{"formula": "calcium dioxide", "sg": "C2/c", "case": "oxygen vacancy", "xc": "r2SCAN with HSE06 band edges", "zero phonon line (electron capture at charge -1) [eV]": 2.67, "relaxation energy (electron capture at charge -1) [eV]": 1.56, "mean phonon energy (electron capture at charge -1) [meV]": 57, "lower bound on the Huang Rhys factor (electron capture at charge -1)": 27.5, "classical barrier to nonradiative capture (electron capture at charge -1) [eV]": 0.20, "emission peak if radiative (electron capture at charge -1) [eV]": 1.11}
{"formula": "Cs2LiNp2S6", "sg": "C2/m", "xc": "HSE06", "calculated band gap [eV]": 0.89}
{"formula": "LaYSb", "sg": "I4/mmm", "xc": "r2SCAN+rVV10", "sizes of spin moments (with spin-orbit coupling, La) [μB]": 0.31, "sizes of spin moments (with spin-orbit coupling, Y) [μB]": 0.45, "net spin moment (with spin-orbit coupling) [μB per formula unit]": 1.52}
{"formula": "Ag2CuTeSe4", "sg": "I-4", "xc": "r2SCAN+rVV10", "elastic constant (C11) [GPa]": 65.3, "elastic constant (C12) [GPa]": 56.3, "elastic constant (C44) [GPa]": 4.5}
{"formula": "Sc8RuIr2", "sg": "C2/m", "xc": "r²SCAN", "plasma frequency [eV]": 2.10, "rms Fermi velocity [×10⁵ m/s]": 1.82, "resistivity times mean free path [×10⁻¹⁶ Ω m²]": 22.7, "lowest plasma frequency [eV]": 1.59, "highest plasma frequency [eV]": 2.34, "resistivity times mean free path along best axis [×10⁻¹⁶ Ω m²]": 17.7}
{"formula": "HfCo2Ag", "sg": "P4/mmm", "xc": "PET-OMat-S (machine-learned potential)", "bulk modulus [GPa]": 159}
{"formula": "sulvanite-type copper tantalum telluride", "case": "interstitial hydrogen", "xc": "HSE06", "transition level above valence band (+1/0) [eV]": 0.55, "transition level below conduction band (+1/0) [eV]": 1.17, "transition level above valence band (0/-1) [eV]": 0.77, "transition level below conduction band (0/-1) [eV]": 0.95}
{"formula": "SrAl3", "sg": "P63/mmc", "xc": "r²SCAN", "states at the Fermi level [per eV per atom]": 0.42}
{"formula": "YCuGe", "sg": "P6_3mc", "case": "lattice parameters set to YAuGe values", "xc": "HSE06", "density of states within about 0.2 eV of the Fermi level [states/eV per atom]": 0.100}
{"formula": "TaNb2Mo5", "sg": "I4/mmm", "case": "(001) in-plane biaxial strain of -1%", "xc": "GGA-PBEsol", "remark": "without LO-TO splitting", "top optical phonon [cm-1]": 264}
{"formula": "Sr(OH)Cl·4H2O", "sg": "P-1", "xc": "r2SCAN+rVV10", "energy above hull [meV/atom]": 0.0, "cohesive energy [eV/atom]": 3.82, "density [g/cm³]": 2.28}
{"formula": "Fe6OF11", "sg": "P1", "xc": "r2SCAN+U shifted to the HSE06 gap", "refractive index at 589 nm (at 28° from c)": 1.62, "refractive index at 589 nm (at 41° from a)": 1.64, "refractive index at 589 nm (at 37° from b)": 1.79}
{"formula": "Pb2MgWO6", "sg": "Fm-3m", "case": "(110) surface, ending in 2 O over Pb2MgWO2, from the bulk band edges", "xc": "r²SCAN", "surface ionization energy [eV]": 6.62}
{"formula": "Ti2NiAg", "sg": "Fm-3m", "xc": "PET-OMat-S (machine-learned potential)", "remark": "without LO-TO splitting", "top optical phonon [cm-1]": 212}
{"formula": "C8H5CrNO3", "sg": "P21/c", "xc": "r2SCAN+rVV10", "nearest neighbours (H–C) [Å]": 1.08, "nearest neighbours (C–O) [Å]": 1.16, "nearest neighbours (N–C) [Å]": 1.36, "nearest neighbours (Cr–C) [Å]": 1.82}
{"formula": "BaSrS6", "sg": "Pc", "case": "2/2 superlattice", "xc": "PET-MAD-S 1.6 (machine-learned potential)", "shear modulus (Hill average) [GPa]": 9.28, "Young's modulus (Hill average) [GPa]": 25.32, "Poisson's ratio (Hill average)": 0.364, "longitudinal speed of sound in a polycrystal [km/s]": 3.673, "transverse speed of sound in a polycrystal [km/s]": 1.699, "elastic Debye temperature [K]": 190.1}
{"formula": "SrCu3Hf4O12", "sg": "Im-3", "xc": "r²SCAN", "bulk over shear modulus": 2.01, "longitudinal sound speed [km/s]": 6.42, "transverse sound speed [km/s]": 3.51, "mean sound speed [km/s]": 3.91, "Debye temperature [K]": 514, "minimum lattice thermal conductivity [W/(m K)]": 1.5}
{"formula": "NiTa2Te2O10", "sg": "P-1", "xc": "r2SCAN+U", "energy of formation [eV/atom]": -2.13}
{"formula": "H8Ni3P2O12", "sg": "P2_1/c", "xc": "AK13", "largest spin moment on one atom [μB]": 1.731}
{"formula": "amorphous InGaZnO4", "case": "C on O's site, mean over sites", "xc": "HSE06", "remark": "this method missed its lab check; a learned potential made the glass", "vertical level above valence band (charge +1 to +2) [eV]": 0.96, "vertical level below conduction band (charge +1 to +2) [eV]": 1.72, "vertical level above valence band (charge 0 to +1) [eV]": 1.27, "vertical level below conduction band (charge 0 to +1) [eV]": 1.41, "vertical level above valence band (charge -1 to 0) [eV]": 1.03, "vertical level below conduction band (charge -1 to 0) [eV]": 1.65}
{"formula": "ZnBe4Se4S(100) surface", "sg": "P2_1", "xc": "r2SCAN+rVV10", "surface energy [J/m2]": 0.63}
{"formula": "W", "sg": "Pm-3n", "case": "dilute Co solute", "xc": "r²SCAN", "remark": "it replaces W", "heat of solution from its element [eV]": 0.71, "change of volume [Å³ per solute atom]": -5.4, "solute moment [μB]": 1.6}
{"formula": "CaHf4Se8", "sg": "R-3m", "xc": "r2SCAN+rVV10", "elastic constant (C11) [GPa]": 126, "elastic constant (C12) [GPa]": 27.6, "elastic constant (C13) [GPa]": 21.0, "elastic constant (C33) [GPa]": 48.7, "elastic constant (C44) [GPa]": 24.4, "elastic constant (C14) [GPa]": -9.4}
{"formula": "orthorhombic barium metaniobate", "sg": "C222_1", "xc": "HSE06", "net moment [μB/atom]": 0.00}